First-principles data

Within r2SCAN with HSE06 band edges, largely disordered LuNi/a-ZrO2, with 7 O/nm² at the interface (remark: a learned potential made the glass; doubtful) is found to have an EF − Ev at the interface of 4.347 eV.
largely disordered PdY on amorphous HfSiO4 with 7 O/nm² between them was studied in r2SCAN with HSE06 band edges (remark: a learned potential made the glass; doubtful), where its EF − Ev at the interface equals 4.915 eV.
Within r2SCAN+rVV10 with HSE06 band edges, an Ag (100) contact to Bi2O3 (010) (remark: this method failed a lab check: a barrier's change between two metals on one substrate) is found to have an EF − Ev at the interface of 2.19 eV.
Within r2SCAN with hybrid band edges, amorphous Tm0.9Ta0.1O1.6 on GaN (remark: a learned potential made the glass; 4f levels left out) is found to have a hole tunneling barrier of 1.161 eV.
Ta3Sb/a-HfO2 was studied in r2SCAN with HSE06 band edges (remark: a learned potential made the glass; doubtful), where its EF − Ev at the interface equals 3.81 eV.
crystalline W3Zn/a-HfSiO4, with 2 O/nm² at the interface was studied in r2SCAN with HSE06 band edges (remark: a learned potential made the glass; doubtful), where its EF − Ev at the interface equals 4.192 eV.
crystalline Ni3Ir/a-HfO2, with 2 O/nm² at the interface was studied in r2SCAN with HSE06 band edges (remark: a learned potential made the glass; doubtful), where its EF − Ev at the interface equals 2.83 eV.
Within r2SCAN with HSE06 band edges, largely disordered PbPt/a-HfO2, with 2 O/nm² at the interface (remark: a learned potential made the glass; doubtful) is found to have an EF − Ev at the interface of 3.02 eV.
Bi/a-SiO2 was studied in r2SCAN with HSE06 band edges (remark: a learned potential made the glass; doubtful), where its EF − Ev at the interface equals 5.168 eV.
Within r2SCAN with HSE06 band edges, LuTa/a-Al2O3 (remark: a learned potential made the glass; doubtful) is found to have an EF − Ev at the interface of 4.80 eV.
P63/mmc Ho(0001) on Cmm2 V2MoO8(010) was studied in r2SCAN+rVV10 with HSE06 band edges (remark: this method failed a lab check: a barrier's change between two metals on one substrate; 4f levels left out), where its EF − Ev at the interface equals 2.38 eV.
Within r2SCAN with HSE06 band edges, largely disordered Pb/a-HfO2, with 2 O/nm² at the interface (remark: a learned potential made the glass; doubtful) is found to have an EF − Ev at the interface of 3.401 eV.